First-principles data

orthorhombic ordered In1.5Ga1.5Sn4 (No. 71)
functional: DFT (r2SCAN)
formation energy: 0.14 eV per atom

tetragonal K4Pt (No. 124)
functional: r2SCAN+rVV10
formation energy: 0.08 eV per atom